Calculations on Ba2TeSe [R3m] with r2SCAN+rVV10 yield an energy offset between the first and second valence bands of 0.00 eV.

Calculations on SrAc2HfO6 [R3] with DFT (r2SCAN) yield an energy offset between the first and second valence bands of 0.07 eV.

Calculations on LaTmS3 [P21/m] with DFT (r2SCAN) yield an energy offset between the first and second valence bands of 0.05 eV.

With DFT (r2SCAN), we obtain for chalcopyrite CuGaS2 an energy offset between the first and second valence bands of 0.06 eV.

Calculations on BaPbCl4 [P4/mmm] with r2SCAN+rVV10 yield an energy offset between the first and second valence bands of 0.61 eV.

With DFT (r2SCAN), we obtain for LiAuP2 [Cc] an energy offset between the first and second valence bands of 0.37 eV.

Calculations on Rb2MgGeBr6 [Fm-3m] with r2SCAN+rVV10 yield an energy offset between the first and second valence bands of 0.49 eV.

With DFT (r2SCAN), we obtain for Ga2TiO5 [C2/c] an energy offset between the first and second valence bands of 0.00 eV.

Calculations on FrGaHP3O10 [C2] with DFT (r2SCAN) yield an energy offset between the first and second valence bands of 0.08 eV.

With r2SCAN+rVV10, we obtain for Al(NH3)2F3 [C2/m] an energy offset between the first and second valence bands of 0.77 eV.

With DFT (r2SCAN), we obtain for LaGaZrO5 [C2/c] an energy offset between the first and second valence bands of 0.00 eV.

Calculations on Ba3MoN4 [Pbca] with DFT (r2SCAN) yield an energy offset between the first and second valence bands of 0.00 eV.